DFT results

Within DFT-PBEsol, In4Bi3Sb (space group #107) is found to have a conventional cell volume of 461.4 Å³ and a number of atoms in the cell of 16.
Within DFT (r2SCAN), Rb2NiBr4Cl2 (space group I4/mmm) is found to have a volume of the unit cell (Z = 2) of 528.1 Å³.
ZrTiMnRu (space group F-43m) was studied in DFT (r2SCAN) (remark: doubtful), where its unit cell volume equals 251.0 Å³ and its number of atoms in the cell equals 16.
Ti3VC3N (space group #214) was studied in DFT-PBEsol, where its unit cell volume equals 603.5 Å³, its number of formula units Z equals 8 and its volume per atom equals 9.430 Å³.
GaAl4PSb4 (space group #160) was studied in DFT (LDA), where its cell volume (hexagonal axes) equals 794.6 Å³ and its number of formula units Z equals 3.
Ni3Sb (space group Pmmn) was studied in DFT (r2SCAN), where its volume of the unit cell (Z = 2) equals 100.2 Å³.
Ti4NbAl (space group P3m1) was studied in DFT-PBEsol, where its unit cell volume equals 97.44 Å³ and its number of formula units Z equals 1.
Ni3Si (space group Pm-3m) was studied in DFT (LDA), where its volume of the conventional unit cell (Z = 1) equals 40.45 Å³.
Sr2SiPtO6 (space group I4/m) was studied in DFT-PBEsol, where its unit cell volume equals 220.6 Å³ and its number of formula units Z equals 2.
LiAgS (space group F-43m) was studied in SCAN0, where its unit cell volume (12 atoms) equals 209.7 Å³ and its volume per atom equals 17.47 Å³.
Within optB86b-vdW, Ta4Pt3 (space group P6/mmm) is found to have a cell volume V (Z = 1) of 117.5 Å³.
Within PET-OMat-S (machine-learned potential), LaGaSe2 (space group Pmc21) is found to have a unit cell volume (Z = 2) of 202.1 Å³.